Calculations on bilayer SiP with r2SCAN+rVV10 (remark: this method failed a lab check: normal stiffness) yield an out-of-plane interlayer stiffness of 37.5 GPa/nm. With r2SCAN+rVV10, we obtain for bilayer TaMn2Te3 an out-of-plane interlayer stiffness of 53.6 GPa/nm, an in-plane interlayer spring constant per unit area (k∥) of 16.7 GPa/nm and an interlayer gap between outermost atomic planes of 2.78 Å.